Formula & Space group & Theory & Result \\
\hline
La2Ti2O7 & P21 & r²SCAN+D4 & cell volume V (44 atoms) 555.7 Å³ \\
trigonal CuSnAs & #156 & r2SCAN & volume of the unit cell 63.03 Å³; number of formula units Z 1; volume per atom 21.01 Å³ \\